Simulation summary

Pd₃Se₄ in R3̄m by r²SCAN+rVV10 -> ρλ product along the least favorable axis 28.9 ×10⁻¹⁶ Ω m²
Pd7SnSb2 in I4/mmm, 121Sb Mössbauer spectrum by r2SCAN -> chemical isomer shift of antimony with respect to InSb 1.48 mm/s, quadrupolar coupling constant at the Sb nucleus 3.79 mm/s, Vzz(Sb) -8.64 ×10²¹ V/m², EFG asymmetry (Sb) 0.00
Pt₃Zr₂Se₁₀ in C2/m, nanosheet, 1 ML by r²SCAN+D3(BJ) -> cleavage energy Ecl 0.39 J m⁻²
Cd₂Hg₂MgTe₅ in I4̄m2 by r²SCAN+rVV10 (remark: without LO-TO splitting) -> highest optical phonon frequency at Γ 269 cm^-1
Cu2WTe4 in I-42m, holes by r²SCAN + SOC (remark: The undoped crystal's own electrons and holes change the coefficient by 10 μV/K or more up to 10¹⁸ per cm³ at 600 K and up to 10¹⁹ at 900 K, and the second set's often at heavier doping and lower temperature too. Those values hang on the gap, and on giving electrons and holes the same relaxation time. r2SCAN usually makes a gap too narrow. HSE06 gives these bands a gap of 0.95 eV) -> thermopower at 900 K for a doping level of 1e+18 cm⁻³ 275 uV/K, thermopower at 900 K for a doping level of 1e+19 cm⁻³ 387 uV/K, thermopower at 900 K for a doping level of 1e+20 cm⁻³ 265 uV/K, thermopower at 900 K for a doping level of 1e+21 cm⁻³ 110 uV/K
HfSiO₄ (hafnium silicate) in I4₁/amd, Oᵢ by r²SCAN with HSE06 band edges (remark: further charges may be stable) -> ZPL energy for electron capture by the -1 charge state 4.10 eV, relaxation energy for electron capture in charge state -1 2.37 eV, avg. phonon energy (e⁻ capture at q = -1) 70 meV, classical activation energy for non-radiative electron capture by a centre of charge -1 0.32 eV, peak photon energy emitted if electron capture by the -1 charge state is radiative 1.73 eV, emission linewidth at 300 K for electron capture by the -1 charge state 1.03 eV
Mn₃CuO₈ in R3̄m by r²SCAN+U -> net spin moment 0.00 μB/atom
BaCuSb in P-6m2 by r²SCAN+rVV10 -> elastic modulus c11 109 GPa, elastic modulus c12 36.6 GPa, elastic modulus c13 22.8 GPa, elastic modulus c33 85.1 GPa, elastic modulus c44 28.4 GPa
BaLuO6I in P312, +2% biaxial strain in the (0001) plane by DD-r²SCANH+SOC -> calculated VBM–CBM gap 5.76 eV
Li₄RbCsCl₆ in C2/m by SCAN -> heat of formation -2.14 eV atom⁻¹
corundum-type indium oxide by PBEsol (remark: doubtful) -> total (electronic + ionic) dielectric constant 13.2
HgBiYO₄ in C2/m by r2SCAN -> Y 4d electron count per atom (filled states) 1.2, yttrium 4d band centre (filled states only, valence band top at zero) -2.93 eV, Bi 6s electron count per atom (filled states) 1.8, bismuth 6s band centre (filled states only, valence band top at zero) -8.33 eV, Bi 6p electron count per atom (filled states) 1.3, bismuth 6p band centre (filled states only, valence band top at zero) -3.93 eV
CdAg₂SiS₄ in I4̄2m by r2SCAN -> shear modulus μ 17 GPa, elastic modulus 47 GPa
Rh₃NiB₂ in C2/m by r2SCAN -> imaginary dielectric function ε2 (interband only) at 3 eV 11, imaginary dielectric function ε2 (interband only) at 5 eV 9.1
PbPt₂Si₂ in P6₃/mmc by LDA (remark: doubtful: it includes the strain energy of another functional's geometry) -> heat of formation -0.46 eV atom⁻¹
Nd3Au3Bi4 in I-43d, at 600 K by r²SCAN+rVV10 -> phonon frequency at 50% of cumulative κ_lat (grain size 100 nm) 28 cm^-1, phonon frequency at 90% of cumulative κ_lat (grain size 100 nm) 70 cm^-1
Sc₂SeS₂ in Immm, 300 K by r2SCAN -> frequency ω at which the normalized cumulative κL reaches 50% 67 cm^-1, frequency ω at which the normalized cumulative κL reaches 90% 180 cm^-1
AuAsO₄ in C2/c, 600 K by r2SCAN -> phonon frequency at 50% of cumulative κ_lat (grain size 100 nm) 57 cm^-1, phonon frequency at 90% of cumulative κ_lat (grain size 100 nm) 209 cm^-1
HfZr2N4 in Cmcm by HSE06 + SOC -> Seebeck tensor component Saa at 600 K without doping -608 uV/K, Seebeck tensor component Saa at 900 K without doping -427 uV/K, thermopower S (undoped, b direction, 600 K) -345 uV/K, thermopower S (undoped, b direction, 900 K) -235 uV/K, c-axis Seebeck coefficient αc (undoped, T = 600 K) 279 uV/K, c-axis Seebeck coefficient αc (undoped, T = 900 K) 222 uV/K
(213̄1)-oriented Zn₂Pd₃Sr surface in P6/mmm by r2SCAN -> work function Φ 3.68 eV
amorphous HfAl2O5, N on O's site, mean over sites, Fermi level at the valence band's top, against N2 molecules and O2 molecules by HSE06 (remark: this method failed its lab check; a learned potential made the glass) -> E_form for charge state +1 3.80 eV, E_form for charge state 0 5.47 eV, E_form for charge state -1 7.60 eV
Zn₃Cd₂Se₅ in I4̄m2 by PBEsol -> frequency of the lowest Γ-point optical mode (negative values denote imaginary frequencies) 37.58 cm^-1
Ru₃Mn in P6₃/mmc by r2SCAN -> manganese site moment 3.27 μB, ruthenium site moment -0.70 μB
Ga₂Pt₂Ni₃ in C2/m by r2SCAN -> Drude plasma frequency 4.48 eV, RMS Fermi velocity 4.02 ×10⁵ m/s, ρ0 × λ 11.6 ×10⁻¹⁶ Ω m², ωp,min 3.77 eV, largest principal plasma frequency 4.96 eV, figure of merit ρλ along the optimal transport axis 10.1 ×10⁻¹⁶ Ω m²